Computed values

- Rb2BiSbAl2O7 (P3m1): SevenNet-0 (machine-learned potential) unit-cell volume (Z = 1) 250.3 Å³, volume per atom 19.25 Å³
- Na$_{2}$Zn$_{3}$(SeO$_{3}$)$_{4}$ (C2/c, monoclinic): B3LYP conventional cell volume (84 atoms) 1291 Å³
- CaAs$_{2}$ (P2$_{1}$/m, monoclinic): HSEsol cell volume (Z = 2) 133.5 Å³, volume per atom 22.26 Å³
- beta-HfB$_{2}$O$_{5}$: LDA unit cell volume (32 atoms) 263.7 Å³
- niobium-germanium (Nb$_{3}$Ge) (Cmcm, orthorhombic): HSE unit-cell volume (16 atoms) 270.8 Å³
- CsAlO2 (Fd-3m): GGA-PBEsol cell volume V 535.5 Å³, number of atoms in the cell 32
- HfV$_{2}$O$_{5}$ (P2$_{1}$/c, monoclinic): r²SCAN+U+rVV10 unit cell volume (64 atoms) 699.5 Å³, volume per atom 10.93 Å³
- CaPtAs (I4$_{1}$md, tetragonal): r²SCAN unit-cell volume (36 atoms) 772.2 Å³
- Na$_{3}$Fe$_{2}$O$_{5}$ (P1, triclinic): r²SCAN+U conventional cell volume 216.0 Å³, number of formula units Z 2
- Co$_{4}$PtNiAl$_{2}$ (Cmmm, orthorhombic): EAM (force field) unit cell volume (Z = 2) 202.5 Å³
- AuCuO (P2$_{1}$/m, monoclinic): GGA-PBEsol volume of the unit cell 177.0 Å³, number of formula units Z 4
- Pd2PtBi2 (R-3m): r²SCAN unit cell volume (hexagonal axes) 318.8 Å³, number of formula units Z 3